Q: What does r²SCAN give for Na2O5Os in Cc, monoclinic?
A: The convex hull distance ΔE_hull is 0.0 meV atom⁻¹, the energy of cohesion is 4.47 eV per atom, the density is 4.70 g cm⁻³ and the spin-orbit-corrected formation energy per atom is -1.408 eV per atom.

Q: What does r²SCAN give for Gd3In5O12 in Ia-3d, cubic?
A: The convex hull distance ΔE_hull is 82 meV atom⁻¹, the energy of cohesion is 5.38 eV per atom and the density is 7.33 g cm⁻³.

Q: What does r²SCAN give for indium sulphide (In2S3) in R-3, rhombohedral?
A: The convex hull distance ΔE_hull is 43 meV atom⁻¹, the energy of cohesion is 3.46 eV per atom and the density is 4.68 g cm⁻³.
Experimentally, In2S3 (I41/amd) has a cohesive energy of 3.45 eV per atom (heats of formation). Experimentally, In2S3 (β, I41/amd) has a density of 4.61 g/cm³.

Q: What does r²SCAN+U give for K4Ac3PuO8 in R-3m?
A: The convex hull distance ΔE_hull is 15 meV atom⁻¹ and the density is 6.44 g cm⁻³.

Q: What does r²SCAN+rVV10 give for AgBaGdS2Se in Cmcm, orthorhombic?
A: The convex hull distance ΔE_hull is 27 meV atom⁻¹, the energy of cohesion is 4.94 eV per atom and the density is 5.91 g cm⁻³.

Task: estimate the r²SCAN+rVV10 result for C4H12AgCsN2O8S4 in C2/c, monoclinic.
Answer: convex hull distance ΔE_hull 248 meV atom⁻¹, energy of cohesion 3.98 eV per atom and density 2.64 g cm⁻³

Q: What does r²SCAN+rVV10 give for Cl8Mg3Rb2 in C2/m, monoclinic?
A: The convex hull distance ΔE_hull is 37 meV atom⁻¹, the energy of cohesion is 3.61 eV per atom and the density is 2.45 g cm⁻³.

Task: estimate the r²SCAN+rVV10 result for C18H18GeSn in P-1, triclinic.
Answer: convex hull distance ΔE_hull 218 meV atom⁻¹, energy of cohesion 4.89 eV per atom, density 1.73 g cm⁻³ and spin-orbit-corrected formation energy per atom 0.065 eV per atom

Q: What does r²SCAN+U+rVV10 give for Cl6MnSc in C2, monoclinic?
A: The convex hull distance ΔE_hull is 19 meV atom⁻¹ and the density is 2.66 g cm⁻³.

Task: estimate the r²SCAN result for BaO6PuSr in P312, trigonal.
Answer: convex hull distance ΔE_hull 162 meV atom⁻¹, energy of cohesion 5.24 eV per atom, density 5.67 g cm⁻³ and spin-orbit-corrected formation energy per atom -2.648 eV per atom

Q: What does r²SCAN+rVV10 give for Br6GeRbTb in P312, trigonal (remark: 4f levels left out)?
A: The convex hull distance ΔE_hull is 32 meV atom⁻¹ and the density is 4.04 g cm⁻³.

Q: What does r²SCAN+rVV10 give for BiLiSnTe3 in P3m1, trigonal?
A: The convex hull distance ΔE_hull is 15 meV atom⁻¹, the energy of cohesion is 3.01 eV per atom, the density is 6.54 g cm⁻³ and the spin-orbit-corrected formation energy per atom is -0.449 eV per atom.

Task: estimate the r²SCAN result for H3O19SV3Zn7 in P63mc, hexagonal.
Answer: convex hull distance ΔE_hull 0.0 meV atom⁻¹, energy of cohesion 4.54 eV per atom and density 4.34 g cm⁻³

Q: What does r²SCAN+rVV10 give for AlCl6Cs2Rb in Fm-3m, cubic?
A: The convex hull distance ΔE_hull is 15 meV atom⁻¹, the energy of cohesion is 3.60 eV per atom and the density is 3.18 g cm⁻³.

Q: What does r²SCAN give for RbSn2(PO4)3 in R-3?
A: The convex hull distance ΔE_hull is 0.0 meV atom⁻¹, the energy of cohesion is 5.15 eV per atom, the density is 4.18 g cm⁻³ and the spin-orbit-corrected formation energy per atom is -2.285 eV per atom.
In the lab, RbSn2(PO4)3 (R-3) shows a density of 4.187 g/cm³ (NASICON type, single crystal, 298 K, X-ray density, single-crystal X-ray diffraction).

Q: What does r²SCAN give for Cr2CsGdO8 in P-3m1, trigonal?
A: The convex hull distance ΔE_hull is 0.0 meV atom⁻¹, the energy of cohesion is 5.26 eV per atom and the density is 3.60 g cm⁻³.